CuAgS in No. 62, conduction electrons | HSE06 + SOC | highest power factor over relaxation time (with a coefficient of at least 100 microvolt per K, 300 K) 4.0 ×10¹⁰ W/(m K² s)
Bi$_2$GeO$_5$ in No. 15, conduction electrons | HSE06 + SOC | highest power factor over relaxation time (300 K) 7.0 ×10¹⁰ W/(m K² s) | highest power factor over relaxation time (600 K) 11 ×10¹⁰ W/(m K² s) | highest power factor over relaxation time (900 K) 12 ×10¹⁰ W/(m K² s)
WMoSe4 in Cmm2, electrons | HSE06 + SOC | highest power factor over relaxation time (with a coefficient of at least 100 microvolt per K, 300 K) 16 ×10¹⁰ W/(m K² s)
ScGeSe$_3$ in No. 36, hole transport | r²SCAN + SOC (remark: The undoped crystal's own electrons and holes change the coefficient by 10 μV/K or more up to 10²¹ per cm³ at 300 K, up to 10²¹ at 600 K and up to 10²¹ at 900 K, and the second set's often at heavier doping and lower temperature too. Those values, of which some even have their sign reversed, hang on the overlap, and on giving electrons and holes the same relaxation time. r2SCAN can close a real gap. HSE06 gives these bands no gap) | highest power factor over relaxation time (300 K) 0.00046 ×10¹⁰ W/(m K² s) | highest power factor over relaxation time (600 K) 0.00024 ×10¹⁰ W/(m K² s)
Dy2O3 in P-3m1, electrons | HSE06 | highest power factor over relaxation time (with a coefficient of at least 100 microvolt per K, 300 K) 7.0 ×10¹⁰ W/(m K² s)
ordered Cd$_{0.25}$Zn$_{0.75}$O in No. 31, conduction electrons | HSE06 + SOC | highest power factor over relaxation time (300 K) 1.9 ×10¹⁰ W/(m K² s) | highest power factor over relaxation time (600 K) 5.4 ×10¹⁰ W/(m K² s) | highest power factor over relaxation time (900 K) 9.7 ×10¹⁰ W/(m K² s)
ordered CdTe$_{0.25}$Se$_{0.75}$ in No. 160, hole transport | r²SCAN + SOC (remark: The undoped crystal's own electrons and holes change the coefficient by 10 μV/K or more up to 10¹⁹ per cm³ at 600 K and up to 10¹⁹ at 900 K, and the second set's often at heavier doping and lower temperature too. Those values, of which some even have their sign reversed, hang on the gap, and on giving electrons and holes the same relaxation time. r2SCAN usually makes a gap too narrow. HSE06 gives these bands a gap of 0.63 eV) | highest power factor over relaxation time (300 K) 3.3 ×10¹⁰ W/(m K² s) | highest power factor over relaxation time (600 K) 5.6 ×10¹⁰ W/(m K² s) | highest power factor over relaxation time (900 K) 8.8 ×10¹⁰ W/(m K² s)
ZrRhP in Pnma, holes | r²SCAN + SOC (remark: The undoped crystal's own electrons and holes change the coefficient by 10 μV/K or more up to 10²¹ per cm³ at 300 K, up to 10²¹ at 600 K and up to 10²¹ at 900 K, and the second set's often at heavier doping and lower temperature too. Those values, of which some even have their sign reversed, hang on the overlap, and on giving electrons and holes the same relaxation time. r2SCAN can close a real gap. HSE06 gives these bands no gap) | highest power factor over relaxation time (300 K) 14 ×10¹⁰ W/(m K² s) | highest power factor over relaxation time (600 K) 19 ×10¹⁰ W/(m K² s) | highest power factor over relaxation time (900 K) 12 ×10¹⁰ W/(m K² s)
zircon-type ScAsO4 in I41/amd, electrons | HSE06 + SOC | highest power factor over relaxation time (with a coefficient of at least 100 microvolt per K, 300 K) 3.0 ×10¹⁰ W/(m K² s) | highest power factor over relaxation time (with a coefficient of at least 100 microvolt per K, 600 K) 12 ×10¹⁰ W/(m K² s)
Ga$_4$HgP$_4$Se in No. 160, hole transport | r²SCAN + SOC (remark: The undoped crystal's own electrons and holes change the coefficient by 10 μV/K or more up to 10¹⁸ per cm³ at 900 K, and the second set's often at heavier doping and lower temperature too. Those values hang on the gap, and on giving electrons and holes the same relaxation time. r2SCAN usually makes a gap too narrow. HSE06 gives these bands a gap of 1.53 eV) | highest power factor over relaxation time (300 K) 3.3 ×10¹⁰ W/(m K² s) | highest power factor over relaxation time (600 K) 9.7 ×10¹⁰ W/(m K² s) | highest power factor over relaxation time (900 K) 17 ×10¹⁰ W/(m K² s)
IrSbSe4 in C2/m, holes | HSE06 + SOC | highest power factor over relaxation time (with a coefficient of at least 100 microvolt per K, 600 K) 17 ×10¹⁰ W/(m K² s)
Li$_2$TeO$_4$ in No. 91, conduction electrons | r²SCAN + SOC | highest power factor over relaxation time (300 K) 3.2 ×10¹⁰ W/(m K² s) | highest power factor over relaxation time (600 K) 8.5 ×10¹⁰ W/(m K² s) | highest power factor over relaxation time (900 K) 15 ×10¹⁰ W/(m K² s)